Calculated properties

When terlinguaite (Hg2OCl) (calculated at 300 K) is calculated with r2SCAN meta-GGA, the median free path (heat carriers) is 19 nm, the median speed (heat carriers) is 1.3 km/s and the median lifetime (heat carriers) is 12 ps. When PtS2 (R-3m) (at 600 K) is calculated with r2SCAN+rVV10, the median free path (heat carriers) is 98 nm, the median speed (heat carriers) is 3.0 km/s and the median lifetime (heat carriers) is 24 ps. We ran r2SCAN+U on Ba2Cu2NiF12 (P-1) (calculated at 600 K) and found that its median free path (heat carriers) is 7.3 nm, its median speed (heat carriers) is 2.2 km/s and its median lifetime (heat carriers) is 2.8 ps. We ran r2SCAN meta-GGA on Ho2Cu(SO4)2(TeO3)2 (P-1) (calculated at 600 K) and found that its median free path (heat carriers) is 8.1 nm, its median speed (heat carriers) is 2.3 km/s and its median lifetime (heat carriers) is 3.2 ps. We ran r2SCAN meta-GGA on Ca2ScVO6 (P21/c) (calculated at 300 K) and found that its median free path (heat carriers) is 3.8 nm, its median speed (heat carriers) is 3.3 km/s and its median lifetime (heat carriers) is 1.3 ps. When TiB (Pnma) (calculated at 600 K) is calculated with r2SCAN meta-GGA, the median free path (heat carriers) is 95 nm, the median speed (heat carriers) is 5.8 km/s and the median lifetime (heat carriers) is 15 ps. We ran r2SCAN+U on PdCr2O6 (Pnnm) (calculated at 300 K) and found that its median free path (heat carriers) is 100 nm, its median speed (heat carriers) is 3.9 km/s and its median lifetime (heat carriers) is 22 ps. We ran r2SCAN meta-GGA on ScGe (Cmcm) (calculated at 600 K) and found that its median free path (heat carriers) is 19 nm, its median speed (heat carriers) is 2.9 km/s and its median lifetime (heat carriers) is 5.3 ps. We ran r2SCAN+rVV10 on Cd3Zn2TeSe4 (Imm2) (at 300 K) and found that its median free path (heat carriers) is 90 nm, its median speed (heat carriers) is 1.8 km/s and its median lifetime (heat carriers) is 52 ps. We ran r2SCAN meta-GGA on YSc5N6 (C2/m) (calculated at 300 K) and found that its median free path (heat carriers) is 66 nm, its median speed (heat carriers) is 5.1 km/s and its median lifetime (heat carriers) is 12 ps. We ran r2SCAN+rVV10 on BaCaMgSbAs (Cmc21) (at 600 K) and found that its median free path (heat carriers) is 14 nm, its median speed (heat carriers) is 2.1 km/s and its median lifetime (heat carriers) is 6.0 ps. We ran r2SCAN meta-GGA on CuAl2Si2O7F2 (Pnma) (calculated at 600 K) and found that its median free path (heat carriers) is 35 nm, its median speed (heat carriers) is 4.2 km/s and its median lifetime (heat carriers) is 8.0 ps. When ordered Hf0.25Ti0.75N (Pm-3m) (calculated at 600 K) is calculated with r2SCAN meta-GGA, the median free path (heat carriers) is 63 nm, the median speed (heat carriers) is 3.9 km/s and the median lifetime (heat carriers) is 18 ps. We ran r2SCAN+rVV10 on Ge2P2S6 (Pc) (calculated at 300 K) and found that its median free path (heat carriers) is 25 nm, its median speed (heat carriers) is 2.0 km/s and its median lifetime (heat carriers) is 12 ps. We ran r2SCAN+rVV10 on ZnInGaSe3S (P1) (calculated at 300 K) and found that its median free path (heat carriers) is 100 nm, its median speed (heat carriers) is 2.1 km/s and its median lifetime (heat carriers) is 41 ps. When SrMgP2O7 (P21/c) (calculated at 600 K) is calculated with r2SCAN meta-GGA, the median free path (heat carriers) is 7.6 nm, the median speed (heat carriers) is 2.9 km/s and the median lifetime (heat carriers) is 2.4 ps. When RbNa2AuO2 (Pnnm) (calculated at 300 K) is calculated with r2SCAN meta-GGA, the median free path (heat carriers) is 11 nm, the median speed (heat carriers) is 1.7 km/s and the median lifetime (heat carriers) is 6.9 ps. We ran r2SCAN+U on CoSO4 (Cmcm) (calculated at 600 K) and found that its median free path (heat carriers) is 6.7 nm, its median speed (heat carriers) is 3.1 km/s and its median lifetime (heat carriers) is 2.0 ps. When Ba2FeScO5 (P21/m) (calculated at 300 K) is calculated with r2SCAN+U, the median free path (heat carriers) is 19 nm, the median speed (heat carriers) is 2.7 km/s and the median lifetime (heat carriers) is 7.0 ps. When BiCo2BP2O10 (P21/m) (calculated at 600 K) is calculated with r2SCAN+U, the median free path (heat carriers) is 18 nm, the median speed (heat carriers) is 2.9 km/s and the median lifetime (heat carriers) is 5.5 ps. We ran r2SCAN meta-GGA on Mg2Cr3VS8 (R-3m) (at 300 K) and found that its median free path (heat carriers) is 67 nm, its median speed (heat carriers) is 3.6 km/s and its median lifetime (heat carriers) is 17 ps. When MgNiGeO4 (Imma) (at 300 K) is calculated with r2SCAN+U, the median free path (heat carriers) is 140 nm, the median speed (heat carriers) is 4.3 km/s and the median lifetime (heat carriers) is 36 ps. When Yb2Sn2O7 (Fd-3m) (at 600 K) is calculated with r2SCAN meta-GGA, the median free path (heat carriers) is 38 nm, the median speed (heat carriers) is 3.1 km/s and the median lifetime (heat carriers) is 7.5 ps. We ran r2SCAN+rVV10 on VO2F (Pnma) (calculated at 300 K) and found that its median free path (heat carriers) is 9.0 nm, its median speed (heat carriers) is 2.9 km/s and its median lifetime (heat carriers) is 3.1 ps. We ran r2SCAN meta-GGA on A15 Mo3Pt (Pm-3n) (calculated at 300 K) and found that its median free path (heat carriers) is 26 nm, its median speed (heat carriers) is 2.3 km/s and its median lifetime (heat carriers) is 11 ps. We ran r2SCAN meta-GGA on La2ScInO6 (P21/c) (calculated at 600 K) and found that its median free path (heat carriers) is 25 nm, its median speed (heat carriers) is 3.0 km/s and its median lifetime (heat carriers) is 6.4 ps. When Y2MnSe4 (Fd-3m) (calculated at 600 K) is calculated with r2SCAN+rVV10, the median free path (heat carriers) is 39 nm, the median speed (heat carriers) is 2.0 km/s and the median lifetime (heat carriers) is 17 ps. When In2VO5 (Pna21) (calculated at 300 K) is calculated with r2SCAN+U, the median free path (heat carriers) is 48 nm, the median speed (heat carriers) is 3.1 km/s and the median lifetime (heat carriers) is 12 ps. When Ba3Fe2TiO9 (P63mc) (calculated at 600 K) is calculated with r2SCAN+U, the median free path (heat carriers) is 11 nm, the median speed (heat carriers) is 3.0 km/s and the median lifetime (heat carriers) is 2.8 ps. We ran r2SCAN+U on Ag2CuMnO4 (P2/m) (calculated at 600 K) and found that its median free path (heat carriers) is 7.0 nm, its median speed (heat carriers) is 2.9 km/s and its median lifetime (heat carriers) is 2.6 ps.